DFT results

crystal; symmetry; system; theory; remark; result
Ca6Si2SO; C2/m; -; PBEsol+D3(BJ); -; reciprocal of the direction-averaged inverse hole effective mass 0.186 m0
monoclinic As1 Cs2 Li1 Na3 Sb1; Pm; -; r²SCAN+D3(BJ); -; reciprocal of the direction-averaged inverse hole effective mass 0.856 m0
tetragonal silicon disulfide; -; at 1.5 GPa; MS1; -; reciprocal of the direction-averaged inverse hole effective mass 1.173 m0
CBr2Se4; Pna21; -; rVV10; -; reciprocal of the direction-averaged inverse hole effective mass 3.275 m0
monoclinic Cd1 Cl1 S2 Sb1; C2/m; -; r²SCAN+D3(BJ)-ATM; -; reciprocal of the direction-averaged inverse hole effective mass 1.108 m0
tetragonal Be8CoIrAl2 intermetallic; P-4m2; -1% uniaxial strain along [100]; GGA-PBEsol; -; "reciprocal of the direction-averaged inverse hole effective mass 0.314 m0; elastic strain energy 1.017 meV/atom; uniaxial stress (tension positive) -4.067 GPa"
rhombohedral CoZrO3 (cobalt zirconium oxide); R-3; -; r²SCAN; doubtful; reciprocal of the direction-averaged inverse hole effective mass 5.495 m0
CoIr3Sb4TeSe3; R3; -; vdW-DF; -; reciprocal of the direction-averaged inverse hole effective mass 0.429 m0
triclinic Ag2 Br2 Cl4 In1 Li1; P1; -; r²SCAN; doubtful; reciprocal of the direction-averaged inverse hole effective mass 1.595 m0
tetragonal CdSnZn2Te4 (cadmium tin zinc telluride); I-4; -; AM05; -; reciprocal of the direction-averaged inverse hole effective mass 0.505 m0
hexagonal La2ScAlO6 (lanthanum scandium aluminum oxide); P-6m2; -; r²SCAN; -; reciprocal of the direction-averaged inverse hole effective mass 1.523 m0
rhombohedral Mg2ZrTiO6 (magnesium zirconium titanium oxide); R3; 1 + 1 superlattice; optB88-vdW; doubtful; reciprocal of the direction-averaged inverse hole effective mass 3.032 m0
trigonal Hf3 Pt1 S3 Se5; P3m1; -; rVV10; doubtful: the gap is so narrow that the bands may be inverted; reciprocal of the direction-averaged inverse hole effective mass 0.279 m0
tetragonal Sc4In3N7 (scandium indium nitride); I4/mmm; I4/mmm order with 57% unlike pairs; GGA-PBEsol; -; "reciprocal of the direction-averaged inverse hole effective mass 0.540 m0; configurational energy (I4mm ordering taken as zero) 19.91 meV/atom"
SrBiBO4; C2/m; -; GGA-PBEsol; -; "reciprocal of the direction-averaged inverse hole effective mass 2.052 m0; Voigt–Reuss–Hill shear modulus 25.13 GPa; Young's modulus (Voigt–Reuss–Hill average) 67.20 GPa; polycrystalline Poisson's ratio ν (Hill average) 0.337; longitudinal acoustic velocity (polycrystalline average) 4.015 km/s; aggregate shear-wave velocity V_S 1.990 km/s"
tetragonal Br2 Cl4 K2 S1; I4/m; -; r²SCAN+D4; -; reciprocal of the direction-averaged inverse hole effective mass 1.505 m0
triclinic Cd6 S2 Se1 Te3; P1; -; EV93; -; reciprocal of the direction-averaged inverse hole effective mass 0.318 m0
tetragonal Ac4 Br1 Cl3 O4; I4mm; -; LDA; doubtful; reciprocal of the direction-averaged inverse hole effective mass 0.910 m0
MgCd4S3Se2; R3m; -; r²SCAN+D3(BJ); -; reciprocal of the direction-averaged inverse hole effective mass 0.399 m0
cubic CaLa2O4 (calcium lanthanum oxide); Fd-3m; -; r²SCAN; -; reciprocal of the direction-averaged inverse hole effective mass 2.369 m0
C6H14N4O4Te2; P-1; -; r²SCAN+D3(BJ)-ATM; doubtful; reciprocal of the direction-averaged inverse hole effective mass 1.432 m0
monoclinic C9H9ClO3; P21; at 1.5 GPa; LDA; -; reciprocal of the direction-averaged inverse hole effective mass 2.084 m0
monoclinic H2 Rb2 S1 Se1; Pm; -; rSCAN; -; reciprocal of the direction-averaged inverse hole effective mass 1.032 m0
triclinic C8H12N4; P-1; -2.4% uniaxial strain along [001]; r²SCAN+D3(BJ); doubtful; reciprocal of the direction-averaged inverse hole effective mass 7.758 m0
rhombohedral S7 Se1 Sn3 Ti1; R3m; +1% uniaxial strain along [0001]; GGA-PBEsol; -; "reciprocal of the direction-averaged inverse hole effective mass 0.808 m0; elastic strain energy 0.493 meV/atom; uniaxial stress (tension positive) 0.756 GPa"
BeZnS2; Pmc21; -; r²SCAN+D3(BJ); -; reciprocal of the direction-averaged inverse hole effective mass 0.607 m0
monoclinic C7H4NiO2S7; C2/c; at 4 GPa; vdW-DF-cx; -; reciprocal of the direction-averaged inverse hole effective mass 2.262 m0
tetragonal CaTiO3; I4/mcm; +0.8% uniaxial strain along [100]; HSE; doubtful; reciprocal of the direction-averaged inverse hole effective mass 1.718 m0
orthorhombic Mg2 S2 Se3 Zn3; Imm2; -; r²SCAN; -; reciprocal of the direction-averaged inverse hole effective mass 0.556 m0
trigonal InScN2 (indium scandium nitride); P3m1; -; GGA-PBEsol; -; "reciprocal of the direction-averaged inverse hole effective mass 0.237 m0; Voigt–Reuss–Hill shear modulus 61.84 GPa; Young's modulus (Voigt–Reuss–Hill average) 163.9 GPa; Γ-point frequency of the computational cell's topmost phonon branch 603.3 cm^-1; energy difference ΔE with respect to the P-3m1 arrangement having 50% dissimilar-atom pairs 3.728 meV/atom; polycrystalline Poisson's ratio ν (Hill average) 0.325"
orthorhombic K3 O1 Rb3 Se2; Fmm2; -; BEEF-vdW; -; reciprocal of the direction-averaged inverse hole effective mass 0.825 m0
rocksalt cesium fluoride; -; +0.8% uniaxial strain along [001]; rSCAN; doubtful; reciprocal of the direction-averaged inverse hole effective mass 1.943 m0